First-principles data

1T-zirconium disulphide in No. 164 | B3LYP (remark: it relaxed far from the starting structure) | calculated band gap: 2.6 eV; vs experiment: band gap 1.82 eV
Zr2NbIr in No. 123 | DFT (r2SCAN) | states at the Fermi level per eV per atom of its element (Zr 4d): 0.78 | states at the Fermi level per eV per atom of its element (Nb 4d): 2.05 | states at the Fermi level per eV per atom of its element (Ir 5d): 0.39